Ni3Si2 (Cmcm), compare: mixture / LDA against the same mixture relaxed again / LDA energy relative to the mixture of competing phases 4 meV per atom